amorphous Ge40S29Te31 was studied in DFT-r2SCAN (remark: a learned potential made the glass), where its static dielectric constant equals 17.912. Within DFT-r2SCAN, amorphous Si33S67 (remark: a learned potential made the glass) is found to have a static dielectric constant of 4.635. amorphous Hf0.73Ta0.2Al0.07O2.065 was studied in DFT-r2SCAN (remark: a learned potential made the glass), where its static dielectric constant equals 17.864. Within DFT-r2SCAN, amorphous SiAlZrYOxNy (Si:Al:Zr:Y = 70:13:9:8, O:N = 62:38) (remark: a learned potential made the glass) is found to have a static dielectric constant of 9.279.